At the r²SCAN level, iron germanium sulfide (space group Pnma, #62) shows an effective electron mass in the b direction of 0.57 mₑ and a me* along c of 0.97 mₑ.